{"formula": "ErPd₃Zn₂", "sg": "P3̄m1", "case": "(011̄1)-oriented surface", "xc": "r²SCAN", "work function φ [eV]": 4.1}
{"formula": "CaSb₂O₄", "sg": "C2/m", "xc": "r2SCAN+rVV10 and r2SCAN", "conduction-band Fröhlich electron–phonon coupling constant": 2.30, "polaronic binding energy of a conduction electron [meV]": 144, "valence-band Fröhlich constant": 2.97, "hole polaron stabilization energy [meV]": 187, "effective longitudinal optical phonon frequency [meV]": 61}
{"formula": "Mn₂B₃", "sg": "Cmcm", "xc": "r²SCAN", "Drude plasma energy ħΩ_p [eV]": 2.84, "square root of the mean-square Fermi velocity [×10⁵ m/s]": 2.36, "ρ·λ [×10⁻¹⁶ Ω m²]": 15.6, "lowest free-carrier plasma energy [eV]": 2.45, "largest principal plasma frequency [eV]": 3.10, "ρλ product along the best axis [×10⁻¹⁶ Ω m²]": 13.3}
{"formula": "Au₂O₃ (auric oxide)", "sg": "Fdd2", "xc": "r2SCAN shifted to the HSE06 gap", "computed E_onset − Eg [eV]": 0.31, "photon energy at which the direct absorption coefficient reaches 10 μm⁻¹ [eV]": 3.28, "direct absorption coefficient at 589 nm [per μm]": 0.00, "theoretical maximum power conversion efficiency of a 0.5 μm thick solar cell from direct absorption [%]": 5.6}